Simulation summary

wurtzite CdSe [P63mc] by HSE06 -> computed least direct gap 1.53 eV, computed band gap with spin-orbit coupling 1.40 eV, density 5.48 g/cm³, energy above competing phases -432 meV/atom [lab value: band gap 1.8 eV (295 K), band gap 1.75 eV (wurtzite, 298 K), density 5.74 g/cm³ (300 K)]
tetragonal NbPd2 [I4/mmm] by HSE06 (remark: without LO-TO splitting) -> highest zone-center phonon frequency 217 cm⁻¹
monoclinic Ge2P2S6 [Pc], P vacancy (VP), under growth conditions most conducive to the defect, on the 2a site at (0.83, 0.14, 0.23) by r²SCAN+rVV10 with HSE06 band edges (remark: further charges may be stable) -> formation energy with Fermi level at valence band top (charge +3) 0.43 eV, formation energy with Fermi level at valence band top (charge +2) 1.24 eV, formation energy with Fermi level at valence band top (charge +1) 1.00 eV, formation energy with Fermi level at valence band top (charge 0) 2.39 eV, formation energy with Fermi level at valence band top (charge -1) 3.09 eV, formation energy with Fermi level at valence band top (charge -2) 5.37 eV
P-3m1 Pd3P2S8(0001) on P63mc BeO(10-10) by r²SCAN+rVV10 -> work of separation 0.12 J/m², shortest distance across 2.84 Å, interface dipole -0.05 eV
monoclinic C8H12Cl3N5Os [C2/c] by r²SCAN+rVV10 -> nearest neighbours (N–H) 1.02 Å, nearest neighbours (C–H) 1.08 Å, nearest neighbours (C–N) 1.34 Å, nearest neighbours (Os–N) 1.63 Å, nearest neighbours (H–Cl) 2.28 Å, nearest neighbours (Os–Cl) 2.36 Å
monoclinic Ag2SiF8 [C2/m] by HSE06 -> sizes of the largest moments within atomic spheres (Ag) 0.61 μB, sizes of the largest moments within atomic spheres (F) 0.15 μB
monoclinic Sc4Zr2N3S3 [C2/c] by r2SCAN -> states at the Fermi level per eV per atom of its element (Sc 3d) 0.36, states at the Fermi level per eV per atom of its element (Zr 4d) 0.64, states at the Fermi level per eV per atom of its element (N 2p) 0.043, states at the Fermi level per eV per atom of its element (S 3p) 0.038
trigonal Li9Mg2CoO3 [P-3m1] by r2SCAN (remark: doubtful: the run may have ended in a false, metastable or unconverged electronic or spin state) -> net magnetic moment 0.0 μB per atom
tetragonal ordered Cd0.6Hg0.4S [I-4m2] by PET-OMat-S (machine-learned potential) -> volume 26 Å³ per atom
monoclinic Mn3FeCl8 [C2/m] by r²SCAN+U+rVV10 -> energy above hull 1 meV/atom, density 3.09 g/cm³
Sr2Ir2GaSi [P4mm] by r2SCAN -> states at the Fermi level per eV per atom of its element (Sr 4d) 0.64, states at the Fermi level per eV per atom of its element (Ir 5d) 0.27, states at the Fermi level per eV per atom of its element (Ga 4s) 0.024, states at the Fermi level per eV per atom of its element (Ga 4p) 0.33, states at the Fermi level per eV per atom of its element (Si 3p) 0.28
Co3PtCu [R3m], at 2.5 GPa by PBEsol -> computed band gap 0.0 eV
orthorhombic CaAgZn2 [Cmcm] by r2SCAN -> absorption of a small sphere in water (400 to 700 nm) 22 μm²/μm³, absorption of a small sphere in water (700 to 1350 nm) 3.5 μm²/μm³
cubic manganese hexafluorozirconate [Fm-3m] by r²SCAN+U -> Neel temperature 2.1 K, mean field temperature 3.0 K, Curie Weiss temperature -5.1 K, magnon bandwidth 0.42 meV
orthorhombic BaGa2Se2Te2 [Cccm] by HISS -> lowest optical phonon at the zone centre (negative if imaginary) 31.59 cm⁻¹
tetragonal Pd2Ag2Al [I4/mmm] by r2SCAN -> mean interband ε2 from 800 to 2500 nm 32